First-principles data

Li4FeSbTe2O12 [P1] / r2SCAN+U / E_above_hull: 23 meV atom⁻¹ / density: 5.38 g/cc / heat of formation with spin-orbit effects included: -1.719 eV atom⁻¹
CDO-type zeolite SiO2 [Cmcm] / r²SCAN / E_above_hull: 36 meV atom⁻¹ / atomization energy per atom: 6.43 eV atom⁻¹ / density: 1.81 g/cc; vs experimental value: SiO2 (amorphous, fused quartz glass): density = 2.2 g/cm³ (293 K); SiO2 (α-quartz, P3221): cohesive energy = 1859 kJ/mol, or 6.4226 eV per atom (298 K, enthalpy of atomisation from thermochemical data)
Pb3SnTe4 [Pmn21] / r2SCAN+rVV10 / E_above_hull: 155 meV atom⁻¹ / atomization energy per atom: 3.13 eV atom⁻¹ / density: 6.55 g/cc / heat of formation with spin-orbit effects included: -0.226 eV atom⁻¹
BiScSe3 [P21/m, monoclinic] / r2SCAN+rVV10 / E_above_hull: 35 meV atom⁻¹ / atomization energy per atom: 4.15 eV atom⁻¹ / density: 5.95 g/cc / heat of formation with spin-orbit effects included: -1.118 eV atom⁻¹
Cl6NaScV [P-31c, trigonal] / r2SCAN+U / E_above_hull: 0.0 meV atom⁻¹ / density: 2.53 g/cc
KO2Sb [C2/c, monoclinic] / r²SCAN / E_above_hull: 0.0 meV atom⁻¹ / atomization energy per atom: 3.92 eV atom⁻¹ / density: 4.25 g/cc / heat of formation with spin-orbit effects included: -1.646 eV atom⁻¹
Bi2OSF2 [Pmc21] / r2SCAN+rVV10 / E_above_hull: 64 meV atom⁻¹ / atomization energy per atom: 3.80 eV atom⁻¹ / density: 8.18 g/cc / heat of formation with spin-orbit effects included: -1.526 eV atom⁻¹
Ba3Fe2TiO8 [Ama2] / r2SCAN+U / E_above_hull: 29 meV atom⁻¹ / density: 5.78 g/cc
Cl6NpPd [C2/m, monoclinic] / r2SCAN+rVV10 / E_above_hull: 38 meV atom⁻¹ / atomization energy per atom: 3.75 eV atom⁻¹ / density: 4.31 g/cc / heat of formation with spin-orbit effects included: -1.591 eV atom⁻¹
TiRhSn [Cm] / r²SCAN / E_above_hull: 9 meV atom⁻¹ / atomization energy per atom: 5.15 eV atom⁻¹ / density: 8.06 g/cc / heat of formation with spin-orbit effects included: -0.691 eV atom⁻¹
AgCuO8S2 [R-3, rhombohedral] / r2SCAN+U / E_above_hull: 78 meV atom⁻¹ / density: 4.41 g/cc
Cs3F8Ta [P63mc, hexagonal] / r²SCAN / E_above_hull: 0.0 meV atom⁻¹ / atomization energy per atom: 4.80 eV atom⁻¹ / density: 5.03 g/cc / heat of formation with spin-orbit effects included: -3.383 eV atom⁻¹
AlCr4NiS8 [F-43m, cubic] / r²SCAN / E_above_hull: 0.0 meV atom⁻¹ / atomization energy per atom: 4.32 eV atom⁻¹ / density: 3.78 g/cc
LaP3O9 [C2221] / r²SCAN / E_above_hull: 0.0 meV atom⁻¹ / atomization energy per atom: 5.78 eV atom⁻¹ / density: 3.42 g/cc; vs experimental value: LaP3O9 (amorphous): density = 3.26 g/cm³ (melt-quenched glass)
As2GdK2O8Rb [P-3m1, trigonal] / r²SCAN / E_above_hull: 6 meV atom⁻¹ / atomization energy per atom: 4.69 eV atom⁻¹ / density: 4.29 g/cc
L21 Au2CeIn / r²SCAN (remark: One compound that might be among its lowest competing phases, Ce2Au3In5 (space group Pnma, with 80 atoms in its primitive cell), went uncalculated, so the energy above the hull may be too low) / E_above_hull: 1 meV atom⁻¹
Cl6Li2Pa [P42/mnm, tetragonal] / r²SCAN / E_above_hull: 0.0 meV atom⁻¹ / atomization energy per atom: 4.09 eV atom⁻¹ / density: 3.40 g/cc / heat of formation with spin-orbit effects included: -2.163 eV atom⁻¹
C20H16N14Ni [P-1, triclinic] / r2SCAN+rVV10 / E_above_hull: 324 meV atom⁻¹ / atomization energy per atom: 5.02 eV atom⁻¹ / density: 1.63 g/cc
MnO15P5 [P21/m, monoclinic] / r2SCAN+U+rVV10 / E_above_hull: 107 meV atom⁻¹ / density: 2.67 g/cc
Cs3Se6U2Y [C2/m, monoclinic] / r2SCAN+rVV10 / E_above_hull: 4 meV atom⁻¹ / atomization energy per atom: 4.67 eV atom⁻¹ / density: 5.97 g/cc / heat of formation with spin-orbit effects included: -1.742 eV atom⁻¹
HgIn2HfBr6 [P1] / r2SCAN+rVV10 / E_above_hull: 43 meV atom⁻¹ / atomization energy per atom: 3.24 eV atom⁻¹ / density: 5.78 g/cc / heat of formation with spin-orbit effects included: -1.063 eV atom⁻¹
CoH6NaRb2 [Fm-3m, cubic] / r²SCAN / E_above_hull: 23 meV atom⁻¹ / atomization energy per atom: 2.39 eV atom⁻¹ / density: 3.21 g/cc
NNa3O3 [I4cm, tetragonal] / r²SCAN / E_above_hull: 30 meV atom⁻¹ / atomization energy per atom: 3.47 eV atom⁻¹ / density: 2.40 g/cc; vs experimental value: NNa3O3 (anti-perovskite type, Pm-3m): density = 2.2 g/cm³ (measured density)
OSe2Y2 [Pnma, orthorhombic] / r²SCAN / E_above_hull: 13 meV atom⁻¹ / atomization energy per atom: 6.02 eV atom⁻¹ / density: 5.31 g/cc
O7OsSm3 [Cmcm, orthorhombic] / r²SCAN (remark: 4f levels left out) / E_above_hull: 5 meV atom⁻¹ / density: 8.42 g/cc / net non-4f magnetic moment: 0.00 μB per formula unit / heat of formation with spin-orbit effects included: -2.983 eV atom⁻¹
Sr2HfSnO6 [Fm-3m] / r²SCAN / E_above_hull: 29 meV atom⁻¹ / atomization energy per atom: 6.08 eV atom⁻¹ / density: 6.91 g/cc / heat of formation with spin-orbit effects included: -3.046 eV atom⁻¹
NpSe4Tl2Tm [P2/m, monoclinic] / r2SCAN+rVV10 (remark: 4f levels left out) / E_above_hull: 7 meV atom⁻¹ / density: 8.13 g/cc / net non-4f magnetic moment: 0.00 μB per formula unit
Cs2(NH3)H2 [Cm] / r²SCAN / E_above_hull: 34 meV atom⁻¹ / atomization energy per atom: 2.52 eV atom⁻¹ / density: 2.84 g/cc
RbGeBr2Cl [P4/mmm] / r2SCAN+rVV10 / E_above_hull: 38 meV atom⁻¹ / atomization energy per atom: 3.11 eV atom⁻¹ / density: 3.80 g/cc
TlF3 (thallium(III) fluoride) [Im-3, cubic] / r²SCAN / E_above_hull: 51 meV atom⁻¹ / atomization energy per atom: 3.13 eV atom⁻¹ / density: 6.20 g/cc / heat of formation with spin-orbit effects included: -1.921 eV atom⁻¹; vs experimental value: TlF3 (Pnma): density = 8.7 g/cm³ (293 K), formation enthalpy = -573.2 kJ/mol (298 K)
2H-copper gallium oxide [P63/mmc, hexagonal] / r²SCAN / E_above_hull: 0.0 meV atom⁻¹ / atomization energy per atom: 4.61 eV atom⁻¹ / density: 6.30 g/cc; vs experimental value: CuGaO2 (R-3m): density = 6.034 g/cm³ (X-ray)
Al2Cs2O7Sb2 [P-3m1, trigonal] / r²SCAN / E_above_hull: 0.0 meV atom⁻¹ / atomization energy per atom: 4.90 eV atom⁻¹ / density: 4.41 g/cc / heat of formation with spin-orbit effects included: -2.320 eV atom⁻¹